Computed values

At the PBE+D3(BJ) level, monoclinic InSe (space group C2/m) shows a cell volume (Z = 4) of 205.9 Å³ and a volume per atom of 25.74 Å³.

At the revPBE+D3(BJ) level, 2H-AlP shows a cell volume (4 atoms) of 79.94 Å³.

At the r2SCAN+D3 level, GaGd4SbS9 (space group Aea2, no. 41) shows a cell volume (120 atoms) of 2647 Å³ and a volume per atom of 22.06 Å³.

At the r2SCAN+U level, CrTl2Cl4 (space group Cmce, no. 64) shows a cell volume (28 atoms) of 795.8 Å³.

According to r²SCAN, Cs2Ce(PO4)2 (space group P-3m1) has a cell volume (Z = 1) of 264.9 Å³ and a volume per atom of 20.38 Å³.

At the PBE+U level, Fe2Li7KO6 (space group C2/m, no. 12) shows a cell volume (32 atoms) of 375.0 Å³.

According to PET-OMAD-S (machine-learned potential), NaK7Se4 (space group P-43m, no. 215) has a cell volume (12 atoms) of 425.0 Å³.

At the r²SCAN level, Au15Pd2Sr2 (space group R-3m, no. 166) shows a cell volume (hexagonal axes, Z = 3) of 1117 Å³.

At the r2SCAN+rVV10 level, PtBiO4 (space group R-3, no. 148) shows a cell volume (hexagonal axes) of 2579 Å³, a number of formula units Z of 36 and a volume per atom of 11.94 Å³.

According to PET-OMAD-S (machine-learned potential), rhombohedral KNbO3 (space group R3m) has a cell volume (hexagonal axes, Z = 3) of 193.0 Å³.

At the PET-OMAD-S (machine-learned potential) level, TaMo3 (space group Cmmm) shows a cell volume (8 atoms) of 126.7 Å³ and a volume per atom of 15.84 Å³.

According to SCAN, B1 TiC has a cell volume (Z = 4) of 80.92 Å³.

According to r²SCAN, PtPd5Fe2 (space group I4/mmm, no. 139) has a cell volume of 230.8 Å³, a number of atoms in the cell of 16 and a volume per atom of 14.43 Å³.

According to r²SCAN, Zn3RuY4 (space group Pmmm, no. 47) has a cell volume of 174.4 Å³ and a number of atoms in the cell of 8.

At the BLYP level, CoSb2 (space group I4/mcm, no. 140) shows a cell volume of 255.3 Å³ and a number of atoms in the cell of 12.

According to r²SCAN, TiWCu (space group P4/nmm) has a cell volume of 87.45 Å³ and a number of atoms in the cell of 6.